Calculated properties

## CdBeSe2 (No. 122), temperature: 600, bands: hse06, carriers: electrons, doping: 19
phonons at Γ and the response to a field (r2SCAN+rVV10) results
static relative permittivity supplied to AMSET: 9.3
effective POP energy: 30 meV

## AuIn (No. 63)
r²SCAN results
elastic constant C11: 89.3 GPa
elastic constant C12: 54.5 GPa
elastic constant C13: 79.8 GPa
elastic constant C22: 134 GPa
elastic constant C23: 85.2 GPa
elastic constant C33: 129 GPa

## NbOF3 (No. 136)
r2SCAN with spin–orbit coupling results
r2SCAN gap with SOC: 3.85 eV

## YbPd5Ga2 (No. 139)
r²SCAN results
density of states at the Fermi level with spin-orbit coupling: 0.92 per eV per atom

## BaPd5Ga2 (No. 71)
r²SCAN results
elastic constant C11: 137 GPa
elastic constant C12: 73.8 GPa
elastic constant C13: 71.5 GPa
elastic constant C22: 181 GPa
elastic constant C23: 76.2 GPa
elastic constant C33: 145 GPa

## Cu (111)/orthorhombic perovskite-type CaZrO3 (001)
r2SCAN+rVV10 results
interfacial separation: 1.83 Å

## AgGaAl (No. 216), spin-orbit: if heavy
linear response in r2SCAN results
dimensionless e-ph coupling constant: 0.75

## Ta3Mo3Al2C4 (No. 156)
r²SCAN results
volume per atom: 12.9 Å^3/atom

## NdBO3 (011) with a Li2O (111) overlayer
r2SCAN+rVV10 with HSE06 band edges results
remark: 4f levels left out
Ev(Li2O) - Ev(NdBO3): 0.15 eV
Ec(Li2O) - Ec(NdBO3): 0.39 eV

## Sc2Ni6C (P4/mmm)
r²SCAN results
absorptive part of the interband relative permittivity at 3 eV: 14
absorptive part of the interband relative permittivity at 5 eV: 8.9

## Ca2BiGaO6 (No. 14), nitrogen-on-oxygen substitution, site 4e at 0.36 0.21 0.05, in equilibrium with the phases into which the crystal would decompose
r2SCAN with HSE06 band edges results
formation energy at the VBM for charge state +2: 2.05 eV
formation energy at the VBM for charge state 0: 5.81 eV
formation energy at the VBM for charge state -1: 8.13 eV

## Mg3Y2CuAu (No. 38)
optB86b-vdW results
density of states N(E) averaged over approximately EF ± 0.2 eV: 0.644 states/eV per atom